Computed values

When LaNi2O4 (space group C2/c) is calculated with r2SCAN+U, the total magnetic moment per formula unit is 3.00 μB.
When monoclinic NaCrF<sub>3</sub> (sodium chromium fluoride) (space group C2/c) is calculated with r2SCAN+rVV10, the total magnetic moment per formula unit is 0.00 μB.
We ran r2SCAN+rVV10 on monoclinic BeSb<sub>2</sub> (beryllium antimonide) (space group C2/c) and found that its total magnetic moment per formula unit is 0.00 μB.
When tetragonal Bi1 Si1 Zr1 (space group P4/nmm) is calculated with r2SCAN+rVV10, the total magnetic moment per formula unit is 0.00 μB.
When tetragonal CsCuF<sub>4</sub> (cesium copper fluoride) (space group P4/mmm) is calculated with PBE, the total magnetic moment per formula unit is 0.00 μB.
When tetragonal KTlH<sub>4</sub> (potassium thallium hydride) (space group I4<sub>1</sub>/a) is calculated with r²SCAN, the total magnetic moment per formula unit is 0.00 μB.
When orthorhombic W<sub>2</sub>VSnS<sub>8</sub> (tungsten vanadium tin sulfide) (space group Imm2) is calculated with HSE06+D3(BJ) (remark: doubtful: the cells may be in different spin or electronic states, so their differences needn't come from the stated change; another spin order may be lower), the total magnetic moment per formula unit is 1.10 μB.
We ran r2SCAN+U on ZnMnO(AsO4) (space group Pnma) and found that its total magnetic moment per formula unit is 4.0 μB.
When orthorhombic SrSn intermetallic (space group Cmcm) is calculated with r²SCAN, the total magnetic moment per formula unit is 0.00 μB.
We ran r²SCAN on Fe6ZnGa (space group Fm-3m) and found that its total magnetic moment per formula unit is 15.10 μB.
We ran PBE+D3(BJ) on V2SbAsS6 (space group Cm) (remark: another spin order may be lower) and found that its total magnetic moment per formula unit is 4.0 μB.
We ran HSE06 on monoclinic CdGa<sub>4</sub>O<sub>7</sub> (cadmium gallium oxide) (space group C2/c) and found that its total magnetic moment per formula unit is 0.00 μB.